First-principles data

Ba4TlSbO8 [Cmmm] by r2SCAN meta-GGA -> mean Tl Bader volume 14.5 Å³, mean Ba Bader volume 24.5 Å³, mean Sb Bader volume 8.8 Å³, mean O Bader volume 15.0 Å³